## MnAuAl2 (P4/mmm)
DFT (r2SCAN) results
density of states at the Fermi level: 0.31 per eV per atom

## Sr6YAl(BO3)6 (R-3)
hybrid DFT (HSE06) results
computed band gap: 6.74 eV

## TiAs2O7 (P2_1/c), calculated at 300 K
DFT (r2SCAN) results
κ_L along a in a single 100 nm grain: 2.8 W m-1 K-1
grain-interior phonon thermal conductivity parallel to b at 100 nm grain size: 1.9 W m-1 K-1
grain-interior phonon thermal conductivity parallel to c at 100 nm grain size: 2.1 W m-1 K-1

## Sr-Mg-Ga compound SrMg9Ga2 (I4_1/amd)
DFT (r2SCAN) results
strontium electric field gradient (V_zz): -1.13 ×10²¹ V/m²
Sr quadrupolar asymmetry parameter η_Q: 0.00
magnitude of C_Q(Sr): 8.31 MHz
maximum strontium nuclear quadrupole resonance (NQR) frequency: 1.39 MHz
gallium electric field gradient (V_zz): -3.09 ×10²¹ V/m²
Ga quadrupolar asymmetry parameter η_Q: 0.88

## Ta-Nb-Mo compound TaNbMo6 (Amm2)
DFT (r2SCAN) results
N(E_F) with SOC: 0.41 per eV per atom

## IrGe2 (Pnnm)
DFT (r2SCAN) results
computed band gap: 0.00 eV

## BaMgO2 (barium magnesium oxide) (P4/nmm), O_i, under the most favorable growth conditions for the defect
r2SCAN with HSE06 band edges results
remark: further charges may be stable
defect formation energy of the 0 charge state for E_F at the valence band edge: 1.45 eV
defect formation energy of the -1 charge state for E_F at the valence band edge: 3.90 eV
defect formation energy of the -2 charge state for E_F at the valence band edge: 6.57 eV

## B22P3S4 (P-3m1)
hybrid DFT (HSE06) results
computed band gap: 2.02 eV

## MgZn4Te5 (magnesium zinc telluride) (I-4)
r2SCAN+rVV10 results
mean atomic volume: 29.1 A^3/atom

## spinel MgSc2S4
DFT (r2SCAN) results
bulk modulus K: 76 GPa

## Zr4IrC2 (zirconium iridium carbide) (Cmcm), 193Ir Mössbauer effect
DFT (r2SCAN) results
δ(Ir) relative to metallic Ir: 2.62 mm/s

## FrPtH (francium platinum hydride) (Cmcm)
BEEF-vdW results
mean atomic volume: 29.2 A^3/atom

## LiCrSi2O6 (C2/c)
r2SCAN+U results
remark: without LO-TO splitting
top zone-centre optical mode: 1110 cm^-1

## ZnAlON (Pca2_1), p-type carriers
r2SCAN + spin-orbit coupling results
300 K Seebeck coefficient when doped to 1e+18 carriers per cubic centimeter: 588 μV K⁻¹
300 K Seebeck coefficient when doped to 1e+19 carriers per cubic centimeter: 390 μV K⁻¹
300 K Seebeck coefficient when doped to 1e+20 carriers per cubic centimeter: 204 μV K⁻¹
300 K Seebeck coefficient when doped to 1e+21 carriers per cubic centimeter: 85 μV K⁻¹

## In6S7 (indium sulfide) (P2_1/m), p-type carriers
r2SCAN + spin-orbit coupling results
remark: The undoped crystal's own electrons and holes change the coefficient by 10 μV/K or more up to 10¹⁸ per cm³ at 600 K and up to 10¹⁹ at 900 K, and the second set's often at heavier doping and lower temperature too. Those values, of which some even have their sign reversed, hang on the gap, and on giving electrons and holes the same relaxation time. r2SCAN usually makes a gap too narrow. HSE06 gives these bands a gap of 0.81 eV
300 K Seebeck coefficient when doped to 1e+18 carriers per cubic centimeter: 406 μV K⁻¹
300 K Seebeck coefficient when doped to 1e+19 carriers per cubic centimeter: 216 μV K⁻¹
300 K Seebeck coefficient when doped to 1e+20 carriers per cubic centimeter: 73 μV K⁻¹

## Rh-In compound RhIn5 (I4/mcm)
DFT (r2SCAN) results
reflectance at a wavelength of 450 nm: 61 %
reflectance at a wavelength of 550 nm: 65 %
reflectance at a wavelength of 633 nm: 65 %
reflectance at a wavelength of 650 nm: 64 %

## NbOIBr2 (C2)
r2SCAN+rVV10 results
energy separation ΔE to the next valence band: 0.07 eV

## IrSbS4 (C2/m)
HSE06 + spin-orbit coupling results
intrinsic σ/τ along the most conductive axis at 900 K: 0.00035 ×10¹⁸ per Ω m s
undoped electrical conductivity normalised by relaxation time τ (second principal axis, 900 K): 0.00022 ×10¹⁸ per Ω m s
smallest eigenvalue of the σ/τ tensor at zero doping and 900 K: 0.00011 ×10¹⁸ per Ω m s

## Ga (R-3m), at 2 GPa
hybrid DFT (HSE06) results
softest optical mode frequency at q = 0 (negative if unstable): 34.19 cm^-1

## CoSi2 on Ga2AsP(001)
r2SCAN with HSE06 band edges results
remark: this method failed a lab check: a barrier's change between two contacts on one III–V crystal; this method failed a lab check: a barrier's change between two nitrides or other such compounds on Si or Ge
electron Schottky barrier: 1.22 eV
hole Schottky barrier: 0.59 eV

## Mg3MnTe4 (magnesium manganese telluride) (P-4m2)
r2SCAN+rVV10 and PBEsol+U results
high-frequency dielectric constant ε_∞: 5.86
ε_ion: 2.19
refr. index: 2.42
optical birefringence: 0.012
normal-incidence reflectivity from ε_∞: 0.173
α_el: 38.7 Å³ per formula unit

## NaLiThS3 (sodium lithium thorium sulfide) (P2_1/m)
DFT (r2SCAN) results
computed smallest valence-to-conduction band separation at the same k-point: 2.79 eV
computed E_g^SOC: 2.78 eV

## HoNi4P2 (P42/mnm)
DFT (r2SCAN) results
bare intraband plasma frequency ħω_p: 2.83 eV
lowest bare plasma energy over all polarisations: 2.61 eV
energy of the lowest plasmon mode: 19.19 eV
−ε_1/ε_2 at 633 nm: 0.24
solar absorptance at zero transmittance: 43 %
visible light transmittance of a 10 nm film: 36 %

## Ti2Fe2Pt2GaAl (P-4m2)
DFT (r2SCAN) results
largest sphere-integrated spin magnetisation: 2.09 Bohr magnetons
ΔE (lowest non-altermagnetic order minus lowest altermagnetic order): -3.9 meV per magnetic atom

## Ti-Ta-Co compound Ti3TaCo2 (P4/mmm)
DFT (r2SCAN) results
interband ε_2 averaged over 800–2500 nm: 39

## Rb2AgAlAs2 (rubidium silver aluminum arsenide) (Ibam)
r2SCAN+rVV10 shifted to the HSE06 gap results
computed absorption threshold measured from the band-gap energy: 0.26 eV
threshold energy for direct absorption of 10 per micrometer: 2.51 eV
direct absorption coefficient at 589 nm: 4.0 per μm
ideal solar cell efficiency η (thickness L = 0.5 μm, direct absorption): 25.5 %

## ScAuGe (scandium gold germanide) (F-43m), calculated at 300 K
DFT (r2SCAN) results
median mean free path (MFP) of heat-conducting phonons: 210 nm
median heat-carrier speed: 2.2 km/s
median lifetime of heat-carrying phonons: 100 ps

## V-Os compound VOs (Pm-3m)
DFT (r2SCAN) results
calculated density: 14.69 g cm⁻³
formation energy with respect to competing phases: 13 meV/atom
atomisation energy per atom: 6.72 eV/atom
Fermi-level density of states: 0.76 per eV per atom

## Hf2NiPdCu2Al2 (P-4m2)
DFT (r2SCAN) results
shear elastic modulus: 47.9 GPa
elastic modulus (E): 131 GPa
Poisson's coefficient ν: 0.36
calculated density: 9.83 g cm⁻³
hydrostatic bulk modulus: 160 GPa

## ScAg3Au (I4/m), substitutionally disordered alloy
DFT (r2SCAN) results
mean atomic volume: 17.7 A^3/atom

## Hf7TiO16 (P1), holes
r2SCAN + spin-orbit coupling results
900 K Seebeck coefficient when doped to 1e+18 carriers per cubic centimeter: 806 μV K⁻¹
900 K Seebeck coefficient when doped to 1e+19 carriers per cubic centimeter: 607 μV K⁻¹
900 K Seebeck coefficient when doped to 1e+20 carriers per cubic centimeter: 410 μV K⁻¹
900 K Seebeck coefficient when doped to 1e+21 carriers per cubic centimeter: 218 μV K⁻¹

## Ti6CN3 (P2_1/m)
DFT (r2SCAN) results
shear elastic modulus: 121 GPa
elastic modulus (E): 306 GPa